Simulation summary

We ran r2SCAN+rVV10 on triclinic C₂₄H₂₆Co (space group P1̄) and found that its pressure coefficient of the band gap dE_g/dP is -152 meV/GPa, its theoretical slope of E_g versus the natural logarithm of volume is 1.43 eV, its theoretical derivative of the smallest direct gap with respect to ln V is 0.32 eV and its bulk modulus is 9.4 GPa.